Computed values

yttrium orthoscandate (YScO3) (R3c) | PET-OMAD-S (machine-learned potential) | minimum optical phonon frequency ω_min at the Γ point (imaginary modes negative) 164.7 cm⁻¹ | linear CTE α_avg (300 K) 6.908 10⁻⁶/K | linear thermal expansion coefficient perpendicular to the c axis at 300 K 5.188 10⁻⁶/K | linear thermal expansivity along c at 300 K 10.35 10⁻⁶/K | thermodynamic Grüneisen parameter γth at 300 K 1.140 | heat capacity Cp at 300 K 100.00 J/(mol K)
Pb₂SnSiO₈ (Cmmm) | DFT (r2SCAN) | minimum optical phonon frequency ω_min at the Γ point (imaginary modes negative) 62.39 cm⁻¹ | linear CTE α_avg (300 K) 4.239 10⁻⁶/K | thermodynamic Grüneisen parameter γth at 300 K 0.902 | heat capacity Cp at 300 K 224.6 J/(mol K) | third-law entropy at 298.15 K 226.0 J/(mol K)